{"formula": "Sc5Se6S2", "sg": "R-3m", "xc": "r²SCAN+rVV10", "conventional cell volume (hexagonal axes) [Å³]": 920.4, "number of formula units Z": 3}
{"formula": "NbFeSi", "sg": "Pnma, orthorhombic", "xc": "DFT (r2SCAN)", "volume of the unit cell [Å³]": 166.4, "number of atoms in the cell": 12}
{"formula": "La2AgGa2", "sg": "C2/m", "xc": "DFT (r2SCAN)", "cell volume (20 atoms) [Å³]": 511.0}
{"formula": "hexagonal diamond Si", "sg": "P63/mmc", "xc": "MACE-MPA-0 (machine-learned potential)", "unit cell volume (4 atoms) [Å³]": 82.26, "volume per atom [Å³]": 20.57}
{"formula": "LiYBe2H8", "sg": "P-3m1, trigonal", "xc": "DFT (r2SCAN)", "unit cell volume (Z = 1) [Å³]": 112.9}
{"formula": "Be2PdS3", "sg": "P42/mmc, tetragonal", "xc": "DFT (r2SCAN)", "unit cell volume (12 atoms) [Å³]": 190.3}
{"formula": "Th2S3", "sg": "Pnma, orthorhombic", "xc": "DFT (r2SCAN)", "volume of the conventional unit cell [Å³]": 469.6, "number of formula units Z": 4}
{"formula": "NaTl3Cl4", "sg": "I-43m", "xc": "r²SCAN+rVV10", "cell volume V [Å³]": 430.9, "number of formula units Z": 2}
{"formula": "antifluorite Na2Te", "xc": "MACE-MPA-0 (a learned potential that was trained on PBE), at its own relaxed structure and not DFT's", "cell volume V [Å³]": 388.8, "number of formula units Z": 4, "volume per atom [Å³]": 32.40}
{"formula": "Ni5Ga", "sg": "Cmmm", "xc": "DFT (r2SCAN)", "cell volume (12 atoms) [Å³]": 130.6}
{"formula": "TaCrSiC3", "sg": "P3m1, trigonal", "xc": "TM", "unit-cell volume (6 atoms) [Å³]": 69.85, "volume per atom [Å³]": 11.64}
{"formula": "C4H6N10", "sg": "P21/c, monoclinic", "xc": "r²SCAN+D3(BJ)", "cell volume V [Å³]": 356.6, "number of atoms in the cell": 40, "volume per atom [Å³]": 8.916}
{"formula": "La3Pt2Ge2", "sg": "Immm", "xc": "DFT (PBEsol)", "volume of the unit cell [Å³]": 343.3, "number of atoms in the cell": 14}
{"formula": "LiV3N4", "sg": "Cmmm", "xc": "DFT (r2SCAN)", "unit cell volume (Z = 2) [Å³]": 135.4}
{"formula": "Sc2Hf2Pd9Pt3", "sg": "Cm, monoclinic", "xc": "PET-OMat-S (machine-learned potential)", "unit-cell volume [Å³]": 515.4, "number of atoms in the cell": 32}
{"formula": "Cs2MgPb", "sg": "P4/nmm", "xc": "DFT (r2SCAN)", "cell volume (Z = 2) [Å³]": 431.5}
{"formula": "Ba4SiTe2", "sg": "I-42d, tetragonal", "xc": "DFT (r2SCAN)", "cell volume V [Å³]": 1120, "number of formula units Z": 4, "volume per atom [Å³]": 39.99}
{"formula": "CuPN2", "sg": "I-42d, tetragonal", "xc": "DFT-LDA", "unit cell volume (16 atoms) [Å³]": 148.0}
{"formula": "Ir2RhCu", "sg": "P4mm, tetragonal", "xc": "WC", "volume of the unit cell (Z = 1) [Å³]": 53.84}
{"formula": "Sn4AsI5", "sg": "C2/m, monoclinic", "xc": "DFT-LDA", "unit cell volume (Z = 2) [Å³]": 698.1, "volume per atom [Å³]": 34.91}
{"formula": "Y2NiZn", "sg": "P4/mmm, tetragonal", "xc": "r²SCAN+rVV10", "cell volume [Å³]": 82.30, "number of formula units Z": 1}
{"formula": "Sn2Te3S", "sg": "R-3m", "xc": "MACE-MPA-0 (machine-learned potential)", "unit cell volume (hexagonal axes) [Å³]": 1135, "number of formula units Z": 6}
{"formula": "WN", "sg": "P63mc", "xc": "PET-OMat-S (machine-learned potential)", "unit cell volume [Å³]": 163.8, "number of formula units Z": 8}
{"formula": "Ba2InReO6", "sg": "Fm-3m, cubic", "xc": "DFT (r2SCAN)", "unit cell volume (40 atoms) [Å³]": 560.4}